Calculated properties

compound, space group, theory, result
MnPtNi2, P2/m, PBE, conventional cell volume (4 atoms) 51.65 Å³; volume per atom 12.91 Å³
Hg2As3Br, C2/c, r2SCAN, conventional cell volume 626.7 Å³; number of formula units Z 4; volume per atom 26.11 Å³